Formula & Space group & Method & Result \\
\hline
BaIn3Al & I4mm & r²SCAN & single-crystal elastic constant C11 66.4 GPa; single-crystal elastic constant C12 33.3 GPa; single-crystal elastic constant C13 27.9 GPa; single-crystal elastic constant C33 86.7 GPa; single-crystal elastic constant C44 28.4 GPa; single-crystal elastic constant C66 25.7 GPa \\
Y$_{4}$SbTe$_{3}$ & I4/mmm & r2SCAN+rVV10 & single-crystal elastic constant C11 172 GPa; single-crystal elastic constant C12 16.9 GPa; single-crystal elastic constant C13 17.0 GPa; single-crystal elastic constant C33 161 GPa; single-crystal elastic constant C44 16.8 GPa; single-crystal elastic constant C66 16.8 GPa \\
EuCu$_{2}$Si$_{2}$ & I4/mmm & r²SCAN & single-crystal elastic constant C11 195 GPa; single-crystal elastic constant C12 31.4 GPa; single-crystal elastic constant C13 70.4 GPa; single-crystal elastic constant C33 178 GPa; single-crystal elastic constant C44 80.7 GPa; single-crystal elastic constant C66 56.4 GPa \\
RbNbCl6 & C2/c & r2SCAN+rVV10 & single-crystal elastic constant C46 -0.5 GPa \\